First-principles data

Within r2SCAN, a neutral Al vacancy in Zr4Al3 (P6/mmm) (Al-rich) is found to have a formation energy of 3.1 eV.

A neutral vacant bromine site (VBr) (1-fold site) in TeBr4 (No. 15) (30-atom cell, Te-rich growth conditions) was studied in HSE06+D3(BJ) (remark: doubtful: it includes the strain energy of another functional's geometry), where its formation energy equals 0.8 eV.

A neutral vacant oxygen site (VO) in Bi4O3(BO3)2 (No. 14) (O-rich chemical potentials) was studied in r2SCAN, where its formation energy equals 3.5 eV.

Within PBEsol, a neutral nitrogen self-interstitial (N_i) in Ti6CN (No. 163) (relative to the pure elements, supercell of 48 atoms) is found to have a formation energy of -4.2 eV.

A neutral Hf-on-Al antisite (13-fold site) in HfRh2Al5 (I4/mmm) (40-atom cell, from the pure elements) was studied in r2SCAN, where its formation energy equals 0.7 eV.

Within r2SCAN, a neutral vacant calcium site (VCa) in CaZnSn (No. 186) (Ca-rich chemical potentials) is found to have a formation energy of 2.1 eV.

Within HSE06, a neutral N vacancy (next to 3 Al and 1 Ga) in GaAl6BN8 (F-43m) (32-atom cell, from the pure elements) (remark: doubtful: it includes the strain energy of another functional's geometry) is found to have a formation energy of 5.4 eV.

A neutral vacant selenium site (VSe) in ordered Ba0.5Sr4Ca0.5Si2Se4 (No. 166) (Se-rich chemical potentials) was studied in r2SCAN, where its formation energy equals 4.8 eV.

A neutral Si-on-Au antisite (site 1 of 3) in Sr2Au4ZnSi3 (P-4m2) (30-atom cell, from the pure elements) was studied in PET-OMat-S (machine-learned potential), where its formation energy equals 0.6 eV.